Sr2NbMoO6 in No. 124
functional: r2SCAN meta-GGA
net moment: 0.00 μB/formula unit

KSr2YTe4 in No. 65
functional: r2SCANh
net moment: 0.00 μB/formula unit

Au4AlS4 in No. 121
functional: r2SCAN meta-GGA
net moment: 0.00 μB/formula unit

rhombohedral dysprosium oxyfluoride
functional: r2SCAN meta-GGA
remark: 4f moments left out
net moment: 0.00 μB/formula unit

VFe in No. 123
functional: r2SCAN meta-GGA
remark: doubtful; another spin order may be lower
net moment: 1.79 μB/formula unit

VZr in No. 221
functional: PBEsol+SOC
net moment: 0.00 μB/formula unit

W3Fe in R-3m
functional: GGA-PBE
remark: another spin order may be lower
net moment: 2.33 μB/formula unit

Rh2VIn in Fm-3m
functional: GGA-PBE
net moment: 1.8 μB/formula unit